We ran PET-OMat-S (machine-learned potential) on Cu7AgO4 in C2/m and found that its volume of the conventional unit cell is 337.1 Å³ and its number of formula units Z is 2.
When Sr2LuBiO6 in P21/c is calculated with r2SCAN, the volume of the conventional unit cell is 290.2 Å³, the number of atoms in the cell is 20 and the volume per atom is 14.51 Å³.
We ran r2SCAN on Mn4N3 in P2_1 and found that its volume of the conventional unit cell is 145.5 Å³ and its number of atoms in the cell is 14.
We ran rev-vdW-DF2 on PtGe in P63mc and found that its volume of the conventional unit cell (Z = 2) is 71.17 Å³ and its volume per atom is 17.79 Å³.
When Co3NiSi8 in Cmmm is calculated with PET-OMat-S (machine-learned potential), the volume of the conventional unit cell is 308.4 Å³ and the number of formula units Z is 2.
We ran PET-OMat-S (machine-learned potential) on Be8ZrTa3 in Fmmm and found that its volume of the conventional unit cell (48 atoms) is 572.9 Å³ and its volume per atom is 11.94 Å³.
When Ir2AgZn4 in Cmmm is calculated with PBEsol, the volume of the conventional unit cell is 211.0 Å³ and the number of formula units Z is 2.
We ran PET-OMAD-S (machine-learned potential) on Ge2Bi2Se5 in Cm and found that its volume of the conventional unit cell (18 atoms) is 476.1 Å³.